Simulation summary

LDA run on HfZr7S4 (C2/m, monoclinic), close pair finished: mean density of states in a window of roughly ±0.4 eV centred on E_F = 0.588 states/eV per atom
HSE06 + spin-orbit coupling run on (H3O)LiSO4 (Pna2_1, orthorhombic), n-type conduction finished: (PF/τ)_max (600 K) = 8.9 ×10¹⁰ W/(m K² s), (PF/τ)_max (900 K) = 17 ×10¹⁰ W/(m K² s)
r2SCAN+rVV10 run on ZnIn2SnAs4 (I-42m, tetragonal), at 600 K finished: cubic anharmonic force as a percentage of the harmonic force at classical thermal displacements = 25, percentage contribution of four-phonon processes to the scattering of heat-carrying phonons = 25, percent of lattice heat conduction due to interband phonon tunneling = 2
r2SCAN+rVV10 run on SrCa2BiN (P4/mmm, tetragonal), at 300 K finished: phonon frequency below which 50% of the heat is carried = 72 1/cm, phonon frequency below which 90% of the heat is carried = 256 1/cm
r2SCAN+rVV10 run on CaSnI4 (C2/m) finished: mean Ca on-site force constant = 68 N/m, mean Sn on-site force constant = 54 N/m, mean I on-site force constant = 43 N/m
r2SCAN run on Y6MoO12 (R-3, rhombohedral), (11-20) surface plane, Y termination above O, from the bulk band edges finished: surface electron affinity χ = 1.63 eV
r2SCAN with HSE06 band edges run on Li5ReO6 (C2/m, monoclinic), Tb(Li), site 4g at 0 0.32 0, in the growth that favours it most (remark: further charges may be stable) finished: formation energy ΔE_f with the Fermi level at the center of the bandgap = -1.35 eV
HSE06 run on CsRbNa2ZrTiO6 (Amm2, orthorhombic) finished: calculated energy band gap = 5.30 eV
r2SCAN+rVV10 run on Hg10CdRuSe4S8 (P1, triclinic), no spin finished: calculated energy band gap = 0.00 eV
r2SCAN run on RbGeB3O7 (Pna21) finished: shear modulus = 22.9 GPa, Young modulus = 56.1 GPa, negative ratio of transverse to axial strain = 0.22, mass per unit volume = 3.23 g/cm³, K = 30.7 GPa, A^U = 1.9
r2SCAN+rVV10 with HSE06 band edges run on SrGeTeO6(11-20)/monoclinic Al2O3(100) interface finished: ΔE_v (SrGeTeO6 relative to Al2O3) = -0.77 eV, ΔE_c (SrGeTeO6 relative to Al2O3) = -2.17 eV
HSE06 run on Zr2Ti2PbSb (I4mm, tetragonal) finished: mean density of states in a window of roughly ±0.2 eV centred on E_F = 0.607 states/eV per atom
BLYP run on rock-salt EuSe finished: C33 = 92.6 GPa, C44 = 22.7 GPa, C66 = 22.7 GPa; vs measured: C44 = 22.8 GPa (cubic, 77 K)
r2SCAN+rVV10 run on BaZrO3(100) grown on NdSF(001) finished: work of separation W_sep = 1.03 J/m², d_min (film–substrate) = 2.37 angstrom, interfacial dipole shift = -2.06 eV
PBEsol+DMFT run on MnCo2Pd (P4mm) finished: largest paramagnetic-state d-shell local moment at long times = 3.587 Bohr magnetons, largest instantaneous d-shell moment m_inst = 3.739 Bohr magnetons
OFR2 run on Pd8Au2Te (C2/m, monoclinic), (110) surface plane, 7.8 Å film finished: mean density of states in a window of roughly ±0.2 eV centred on E_F = 0.948 states/eV per atom
AM05 run on USi3 (Pm-3m, cubic) finished: formation energy from the elements = -0.49 eV atom⁻¹; vs measured: formation enthalpy = -31.2 kcal/mol (298 K)
PBEsol+D3(BJ) run on SrN3Cl (P2_1/m, monoclinic) finished: formation energy from the elements = -1.07 eV atom⁻¹
r2SCAN + spin-orbit coupling run on double perovskite Sr2MgWO6 (I4/m, tetragonal), n-type conduction finished: Seebeck coefficient α for a doping density of 1e+18/cm³ at 600 K = -771 μV/K, Seebeck coefficient α for a doping density of 1e+19/cm³ at 600 K = -573 μV/K, Seebeck coefficient α for a doping density of 1e+20/cm³ at 600 K = -376 μV/K, Seebeck coefficient α for a doping density of 1e+21/cm³ at 600 K = -184 μV/K
r2SCAN run on Li2HfZrIr2Ge2 (P-4m2) finished: average QTAIM atomic volume of Li = 3.1 Å³, average QTAIM atomic volume of Hf = 14.0 Å³, average QTAIM atomic volume of Zr = 14.0 Å³, average QTAIM atomic volume of Ir = 24.8 Å³, average QTAIM atomic volume of Ge = 18.7 Å³
r2SCAN run on La6CuIn5 (Cmmm, orthorhombic) finished: interband ε_2 at 3 eV = 10, interband ε_2 at 5 eV = 5.2
r2SCAN+U run on Ni3GeO6 (R-3, rhombohedral) finished: incompressibility = 214 GPa
r2SCAN+U+rVV10 run on HgInVCl6 (C2, monoclinic) finished: electron band mass = 15.00 m₀
r2SCAN with HSE06 band edges run on AlN(0001) with a TiPdGe overlayer (remark: this method failed its lab check) finished: electron Schottky barrier = 3.29 eV, hole Schottky barrier = 2.32 eV